## 4H-SiC, defect pair of an Al dopant on a Si site and a B dopant on a Si site (Al_Si–B_Si)
HSE06 hybrid DFT results
pairing energy for EF at the VBM (isolated defects minus complex): 0.43 eV
pairing energy for EF at midgap (isolated defects minus complex): -0.48 eV
pairing energy for EF at the CBM (isolated defects minus complex): -0.48 eV
pairing energy for neutral defects (isolated defects minus complex): 0.43 eV

## wurtzite GaN, defect pair of a C dopant on a N site and Li in an interstitial position (C_N–Li_i)
HSE06 hybrid DFT results
pairing energy for C_N[0] + Li_i[1+] → (C_N-Li_i)[1+] (isolated defects minus complex): 0.19 eV
pairing energy for C_N[1-] + Li_i[1+] → (C_N-Li_i)[0] (isolated defects minus complex): 0.68 eV

## monoclinic HfO2 (space group P21/c), defect pair of a F dopant on an O site and a Mg dopant on a Hf site (F_O–Mg_Hf)
HSE06 hybrid DFT results
remark: the host may rearrange around F_O–Mg_Hf(+1); the host may rearrange around Mg_Hf(+2)
pairing energy for Fermi level at the host's own trapped hole's level (isolated defects minus complex): -0.01 eV

## MgO (space group Fm-3m), B on Mg's site next to Ti on Mg's site
HSE06 hybrid DFT results
remark: B_Mg–Ti_Mg(-2) has rearranged away from the named sites; the host may rearrange around B_Mg–Ti_Mg(-2); some electrons of B_Mg–Ti_Mg(-2) may be the host's own; B_Mg–Ti_Mg can rearrange into a lower defect; some electrons of B_Mg(-2) may be the host's own
pairing energy for B_Mg[2-] + Ti_Mg[0] → (B_Mg-Ti_Mg)[2-] (isolated defects minus complex): 1.28 eV

## rutile TiO2 (space group P42/mnm), Al on Ti's site next to Ga on Ti's site
HSE06 hybrid DFT results
remark: sensitive to the host's soft mode; the host may rearrange around Al_Ti–Ga_Ti(+1)
pairing energy for Fermi level at the host's own trapped hole's level (isolated defects minus complex): 0.56 eV

## low quartz (SiO2), defect pair of a Hf dopant on a Si site and H in an interstitial position (Hf_Si–H_i)
HSE06 hybrid DFT results
pairing energy for EF at the VBM (isolated defects minus complex): 0.27 eV
pairing energy for EF at midgap (isolated defects minus complex): 0.27 eV
pairing energy for EF at the CBM (isolated defects minus complex): 0.78 eV
pairing energy for neutral defects (isolated defects minus complex): 0.14 eV

## wurtzite ZnO (space group P63mc), defect pair of a Ga dopant on a Zn site and a missing Zn atom (Ga_Zn–v_Zn)
r2SCAN meta-GGA results
pairing energy for Ga_Zn[1+] + v_Zn[0] → (Ga_Zn-v_Zn)[1+] (isolated defects minus complex): 0.37 eV
pairing energy for Ga_Zn[1+] + v_Zn[1-] → (Ga_Zn-v_Zn)[0] (isolated defects minus complex): 0.71 eV
pairing energy for Ga_Zn[1+] + v_Zn[2-] → (Ga_Zn-v_Zn)[1-] (isolated defects minus complex): 1.01 eV

## 2H-MoS2, defect pair of a N dopant on a S site and a missing Mo atom (N_S–v_Mo)
HSE06 hybrid DFT results
remark: N_S–v_Mo(-1) can rearrange into a lower defect; N_S–v_Mo can rearrange into a lower defect
pairing energy for EF at midgap (isolated defects minus complex): 0.10 eV

## monoclinic Ga2O3, defect pair of an Al dopant on a Ga site and a native Ga interstitial (Al_Ga–Ga_i)
r2SCAN meta-GGA results
pairing energy for Al_Ga[0] + Ga_i[3+] → (Al_Ga-Ga_i)[3+] (isolated defects minus complex): 0.10 eV
pairing energy for Al_Ga[0] + Ga_i[1+] → (Al_Ga-Ga_i)[1+] (isolated defects minus complex): -0.03 eV

## ordered Hf0.5Zr0.5O2 (space group Pc), defect pair of a Si dopant on a Hf site and a Si dopant on a Hf site (Si_Hf–Si_Hf), atomically ordered alloy
HSE06 hybrid DFT results
remark: some electrons of Si_Hf–Si_Hf(-2) may be the host's own; some electrons of Si_Hf(-2) may be the host's own
pairing energy for EF at the CBM (isolated defects minus complex): -0.15 eV

## fluorite CaF2, defect pair of an Y dopant on a Ca site and a missing Ca atom (Y_Ca–v_Ca)
PBE0 results
pairing energy for Y_Ca[1+] + v_Ca[1-] → (Y_Ca-v_Ca)[0] (isolated defects minus complex): 0.74 eV
pairing energy for Y_Ca[1+] + v_Ca[2-] → (Y_Ca-v_Ca)[1-] (isolated defects minus complex): 1.05 eV

## zinc-blende Si0.5Ge0.5, defect pair of a B dopant on a Si site and a B dopant on a Si site (B_Si–B_Si), atomically ordered alloy
r2SCAN meta-GGA results
remark: B_Si–B_Si(-2) can rearrange into a lower defect; B_Si(-1) can rearrange into a lower defect
pairing energy for B_Si[1-] + B_Si[1-] → (B_Si-B_Si)[2-] (isolated defects minus complex): -0.38 eV